Simulation summary

Ac2 Sb1 Te6 Tl3 [No. 12] was studied in r2SCAN+rVV10, where its calculated Eg (direct) equals 1.37 eV and its calculated Eg^SOC equals 0.64 eV. Within HSE06, Al4 O11 Pu4 [No. 6] is found to have a calculated Eg (direct) of 1.25 eV. defect chalcopyrite zinc aluminum telluride was studied in HSE06, where its calculated Eg (direct) equals 2.57 eV and its calculated Eg^SOC equals 2.15 eV. Within HSE06, gamma-triphosphorus pentanitride is found to have a calculated Eg (direct) of 4.82 eV and a calculated Eg^SOC of 4.13 eV. When P3N5 (amorphous) is measured, the optical gap is 5.1 eV (film, approximate value). Within HSE06, FrScS2 [R-3m] is found to have a calculated Eg (direct) of 3.06 eV, a calculated Eg^SOC of 2.44 eV and a calculated min. direct gap (incl. SOC) of 2.98 eV. ordered AgTe0.5S1.5 [No. 15] was studied in HSE06, where its calculated Eg (direct) equals 0.51 eV, its calculated Eg^SOC equals 0.49 eV and its calculated min. direct gap (incl. SOC) equals 0.49 eV. Ag1 Br5 Fe1 Rb1 [No. 15] was studied in HSE06, where its calculated Eg (direct) equals 1.79 eV. F6 Fr2 Rb1 Y1 [No. 225] was studied in HSE06, where its calculated Eg (direct) equals 8.10 eV, its calculated Eg^SOC equals 7.99 eV and its calculated min. direct gap (incl. SOC) equals 7.99 eV.